DFT results

Calculations on GaCo₃Mn₂ [Cmmm] with DFT (r2SCAN) yield a Ga-site V_zz of -1.24 ×10²¹ V/m², a η_Q(Ga) of 0.25, a Ga NQCC (absolute value) of 5.13 MHz and a highest-frequency Ga NQR line of 2.59 MHz.
With r2SCAN+rVV10, we obtain for MgS2O6·6H2O [P-1] a Mg-site V_zz of -0.179 ×10²¹ V/m², a η_Q(Mg) of 0.72, a Mg NQCC (absolute value) of 0.863 MHz, a highest-frequency Mg NQR line of 0.239 MHz, a S-site V_zz of -0.64 ×10²¹ V/m² and a η_Q(S) of 0.43.
With r2SCAN+rVV10, we obtain for CoMgLa₂Te [P4/mmm] a La-site V_zz of -14.4 ×10²¹ V/m², a η_Q(La) of 0.91, a La NQCC (absolute value) of 71.9 MHz, a highest-frequency La NQR line of 14.0 MHz, a Mg-site V_zz of -5.92 ×10²¹ V/m² and a η_Q(Mg) of 0.00.
Calculations on trechmannite AgAsS₂ with DFT (r2SCAN) yield an Ag-site V_zz of -4.13 ×10²¹ V/m², a η_Q(Ag) of 0.69, an As-site V_zz of -18.5 ×10²¹ V/m², a η_Q(As) of 0.24, an As NQCC (absolute value) of 139 MHz and a highest-frequency As NQR line of 70.1 MHz.